Calculated properties

With PBEsol+D3, we obtain for rhombohedral LiSbS$_2$ in R-3m a unit cell volume (hexagonal axes, 12 atoms) of 235.2 Å³.
Calculations on HgGaSSe in R3m with HSE06+D3(BJ) yield a unit cell volume (hexagonal axes, Z = 6) of 547.4 Å³.